First-principles data

compound, space group, theory, result
Ba2Ta15O32, R-3, HSEsol, "unit cell volume (hexagonal axes, Z = 3) 1834 Å³"
cubic barium stannate, No. 221, DFT (r2SCAN), cell volume 70.50 Å³; number of formula units Z 1
CuPt-ordered InGaSb2, R3m, DFT-PBE, unit cell volume (hexagonal axes) 399.1 Å³; number of formula units Z 3; volume per atom 33.26 Å³
FrZnBi, No. 187, PET-MAD-S 1.6 (machine-learned potential), unit cell volume 120.3 Å³; number of atoms in the cell 3
Tl3TaS4, No. 217, r²SCAN+rVV10, volume of the unit cell 449.0 Å³; number of atoms in the cell 16
Cs2TeI4, No. 123, r²SCAN+rVV10, cell volume (Z = 1) 357.1 Å³
Ge2Al3GaO8, P1, DFT (r2SCAN), unit cell volume 195.9 Å³; number of formula units Z 1
HfZr2MoN4, No. 8, DFT-PBEsol, unit-cell volume 183.6 Å³; number of formula units Z 2